Calculated properties

1. Co2S3 (#146): DFT (r2SCAN) max. atomic moment 1.88 Bohr magnetons, μ0M 0.14 T, abs((N_↑ − N_↓)/(N_↑ + N_↓)) at EF 79 %, energy of the lowest non-ferromagnetic order relative to the ferromagnetic state 24.3 meV per magnetic atom
2. Cs2UO2Br4 (P21/c): r²SCAN+rVV10 crystallographic density Dx 4.82 g/cm3, energy relative to competing phases -53 meV atom⁻¹, E_coh 4.43 eV atom⁻¹
3. NaHg2ScO4 (C2/m): hybrid DFT (HSE06) theoretical energy band gap 3.5 eV
4. TiNb4In (Cmmm): r²SCAN with the coupling to phonons r2SCAN Sommerfeld coefficient 22.41 mJ/(mol K²)
5. cubic CdF2, at a pressure of 10 GPa: GLLB-SC directionally averaged hole effective mass (harmonic mean) 2.227 m₀
6. W4SeTe7 (#6): HSE06@PBE theoretical energy band gap 1.2 eV
7. NiTiSb (#216): MS2 N(E) within ~0.2 eV of EF 0.829 states/eV per atom, mean carrier speed at the Fermi energy 3.059 10⁵ m/s
8. Pt3Zn2Tl2S6 (#166): hybrid DFT (HSE06) theoretical energy band gap 1.4 eV
9. InFeLi2O4 (#6): r²SCAN+U crystallographic density Dx 4.35 g/cm3, energy relative to competing phases 66 meV atom⁻¹
10. CdLuCsTe3 (#63): r²SCAN, of the electrons alone, at long wavelengths optical anisotropy Δn 0.425, real part of the refractive index 2.468
11. Gd2SbAs (#166): r²SCAN+rVV10 crystallographic density Dx 7.68 g/cm3, energy relative to competing phases 19 meV atom⁻¹, E_coh 5.15 eV atom⁻¹, density of states at the Fermi energy 0.13 per eV per atom
12. cubic BaF2 (#225), (111) biaxial strain, ε = -3%: DFT (PBEsol) frequency of the lowest Γ-point optical mode (negative values denote imaginary frequencies) 182.6 cm-1, orientation-averaged phonon thermal conductivity at 300 K 8.593 W/m-K, lattice thermal conductivity κ⊥ (normal to c) at 300 K 8.973 W/m-K, c-axis lattice thermal conductivity at 300 K 7.832 W/m-K, average κL at 300 K (isotopically pure) 8.622 W/m-K [lab value: unstrained BaF2 (Fm-3m): thermal conductivity = 0.109 W/(cm K) (single crystal, 305 K); unstrained BaF2 (cubic, Fm-3m): thermal conductivity = 11.7 W/(m K) (286 K)]
13. SrNa2As2 (#139): HSEsol crystallographic density Dx 3.79 g/cm3
14. PdLi3H4 (#221): DFT (r2SCAN) crystallographic density Dx 3.58 g/cm3, energy relative to competing phases 13 meV atom⁻¹, E_coh 2.69 eV atom⁻¹, density of states at the Fermi energy 0.08 per eV per atom
15. Ac2SrO4 (#160): DFT (r2SCAN) crystallographic density Dx 7.75 g/cm3, energy relative to competing phases 101 meV atom⁻¹, E_coh 6.21 eV atom⁻¹
16. SnGe5N8 (#166), (11-20) biaxial strain, ε = -0.8%: r²SCAN+rVV10 theoretical energy band gap 2.0 eV
17. PbAs2Te4 (#166): r²SCAN+rVV10 crystallographic density Dx 6.84 g/cm3, E_coh 2.85 eV atom⁻¹
18. KLaPt2O6 (P312): r²SCAN+rVV10 volume per atom 17 A^3/atom
19. Cs3Mn2F9 (Cm): r²SCAN+U+rVV10 theoretical smallest direct band-gap energy Eg,dir 1.45 eV
20. NaNiPO4·3H2O (P3): r²SCAN+U+rVV10 (remark: the magnetic order is undecided) max. atomic moment 1.74 Bohr magnetons, μ0M 0.18 T, energy of the lowest non-ferromagnetic order relative to the ferromagnetic state 0.0 meV per magnetic atom
21. Be2CuRh (#225): DFT (r2SCAN) crystallographic density Dx 7.64 g/cm3, E_coh 4.67 eV atom⁻¹, density of states at the Fermi energy 0.304 per eV per atom
22. Heusler TiRu2Al (Fm-3m), Ga substituting for Al, 1 in 8: DFT (LDA) a-axis lattice constant 5.984 Å, ⟨dNN⟩ (dopant site, 8-fold coordination) 2.597 Å, ΔV/V (per-atom volumes) 0.013 %
23. MnPS3 (#12): r²SCAN+rVV10, averaged at 300 K average effective mass of holes 2.22 m₀
24. Rh2RbP2 (#139): DFT (r2SCAN) crystallographic density Dx 5.57 g/cm3, energy relative to competing phases -107 meV atom⁻¹, E_coh 4.53 eV atom⁻¹, density of states at the Fermi energy 0.27 per eV per atom